Computed values

ZrGe₂O₆ (P3̄1m) was studied in HSE06, where its calculated band gap equals 5.37 eV.
Rb2CuMnCl6 (C2/m) was studied in r²SCAN+U+rVV10, where its calculated band gap equals 0.40 eV.
SbBO3 (R3m) was studied in r²SCAN+rVV10, where its calculated band gap equals 3.83 eV.
Within PBEsol, Th₃Co (Cmcm) is found to have a calculated band gap of 0.00 eV.
Within HSE06, Sr₂PbSe₃ (P3̄m1) is found to have a calculated band gap of 2.36 eV.
Sr4Pd8As4BiSbP2 (I4mm) was studied in MS2, where its calculated band gap equals 0.00 eV.
zircon-type HfSiO₄ was studied in HSE06@PBE, where its calculated band gap equals 7.44 eV. In the lab, HfSiO4 (amorphous) shows a band gap of 6.0 eV.
Within PBE, CsNbCl₆ (Fm3̄m) is found to have a calculated band gap of 2.46 eV.
HgFe₂NbO₆ (Immm) was studied in r²SCAN+U, where its calculated band gap equals 2.30 eV.
Within HSE06, CaAlH₅ (C2/c) is found to have a calculated band gap of 4.10 eV.
TlBr (Fm3̄m) (using the TlCl cell parameters) was studied in LDA, where its calculated band gap equals 1.06 eV. As measured, unstrained TlBr (CsCl structure, Pm-3m) has a band gap of 2.66 eV (4.2 K, indirect, X6+ to R6-).
Within WC, Ta₂WMo₂ (I4mm) (under biaxial strain of -0.75% in the (001) plane) is found to have a calculated band gap of 0.00 eV.
Within HSE06, AlF₃ (P6/mmm) is found to have a calculated band gap of 10.14 eV. Experiment gives AlF3 (R-3c) a band gap of 11.0 eV (approximate value).
GeAs₂S₂Te₂ (Imm2) (under an applied pressure of 1 GPa) was studied in LDA, where its calculated band gap equals 0.00 eV.
Within HSE06, Tl3PbF5 (P4/nmm) is found to have a calculated band gap of 3.83 eV.
Within HSE06+D3, GaI₃ (P6₃/mmc) is found to have a calculated band gap of 2.76 eV.